Computed values

1. Zr(Se2O5)(SeO4) in #9: r²SCAN energy above the convex hull 39 meV/atom, cohesive energy 4.35 eV/atom, mass density 3.80 g/cc
2. ordered Mg0.75Zn0.25Cl2 in #166: r2SCAN+rVV10 energy above the convex hull 7 meV/atom, cohesive energy 3.49 eV/atom, mass density 2.67 g/cc
3. PbCuAsO4 in P-1: r²SCAN energy above the convex hull 5 meV/atom, cohesive energy 4.22 eV/atom, mass density 6.34 g/cc, formation energy with SOC -1.184 eV/atom
4. C16H10O4 in P21/c: r2SCAN+rVV10 energy above the convex hull 326 meV/atom, cohesive energy 5.39 eV/atom, mass density 1.53 g/cc
5. SrEr2O4 in #62: r²SCAN (remark: 4f levels left out) energy above the convex hull 0.0 meV/atom, mass density 8.13 g/cc
6. Nd3NS3 in #62: r²SCAN (remark: 4f levels left out) energy above the convex hull 0.0 meV/atom, mass density 5.53 g/cc
7. Rb2HgNpCl6 in R3: r2SCAN+U energy above the convex hull 103 meV/atom, mass density 3.34 g/cc
8. ordered Cs1.5K0.5Se in #115: r2SCAN+rVV10 energy above the convex hull 54 meV/atom, cohesive energy 2.72 eV/atom, mass density 3.59 g/cc
9. Rb3La3PuO8 in #166: r2SCAN+U energy above the convex hull 28 meV/atom, mass density 5.60 g/cc
10. KAuO2 in Cmcm: r²SCAN energy above the convex hull 12 meV/atom, cohesive energy 3.39 eV/atom, mass density 5.84 g/cc, formation energy with SOC -0.930 eV/atom; vs lab value: KAuO2 (Pmmm): density = 7.06 g/cm³ (X-ray powder diffraction)
11. DyTaO4 in C2/c: r²SCAN (remark: 4f levels left out) energy above the convex hull 0.0 meV/atom, mass density 9.23 g/cc, formation energy with SOC -3.565 eV/atom
12. Rb4CaCl6 in R-3c: r2SCAN+rVV10 energy above the convex hull 0.0 meV/atom, cohesive energy 3.67 eV/atom, mass density 2.82 g/cc
13. RbPu2Br7 in #65: r2SCAN+rVV10 energy above the convex hull 73 meV/atom, cohesive energy 3.76 eV/atom, mass density 4.98 g/cc, formation energy with SOC -1.875 eV/atom
14. Rb4LiAg3F12 in #229: r²SCAN energy above the convex hull 1 meV/atom, cohesive energy 3.40 eV/atom, mass density 4.73 g/cc
15. Rb4Bi3SbSe8 in #166: r2SCAN+rVV10 energy above the convex hull 12 meV/atom, cohesive energy 3.09 eV/atom, mass density 5.71 g/cc, formation energy with SOC -0.820 eV/atom
16. C3H7NO2S in #14: r2SCAN+rVV10 energy above the convex hull 124 meV/atom, cohesive energy 4.25 eV/atom, mass density 1.50 g/cc
17. NaYbMnO3 in #63: r2SCAN+U energy above the convex hull 231 meV/atom, mass density 5.09 g/cc, formation energy with SOC -2.373 eV/atom
18. ScTaVO6 in P42nm: r2SCAN+U energy above the convex hull 50 meV/atom, mass density 6.17 g/cc, formation energy with SOC -3.157 eV/atom
19. Na2Pb2Ge2O7 in P-3: r²SCAN energy above the convex hull 0.0 meV/atom, cohesive energy 4.45 eV/atom, mass density 6.01 g/cc, formation energy with SOC -1.693 eV/atom
20. Cs3La2DySe6 in #12: r2SCAN+rVV10 (remark: 4f levels left out) energy above the convex hull 7 meV/atom, mass density 5.28 g/cc
21. LiTl3O2 in #12: r2SCAN+rVV10 energy above the convex hull 22 meV/atom, cohesive energy 3.39 eV/atom, mass density 9.30 g/cc, formation energy with SOC -0.936 eV/atom
22. K4CaUSi4O14 in #118: r²SCAN energy above the convex hull 0.0 meV/atom, cohesive energy 5.83 eV/atom, mass density 3.48 g/cc, formation energy with SOC -2.951 eV/atom
23. C26H46Si2 in #2: r2SCAN+rVV10 energy above the convex hull 115 meV/atom, cohesive energy 4.39 eV/atom, mass density 1.11 g/cc
24. Ca2ScNpN4 in #10: r²SCAN energy above the convex hull 22 meV/atom, cohesive energy 5.59 eV/atom, mass density 6.26 g/cc, formation energy with SOC -1.642 eV/atom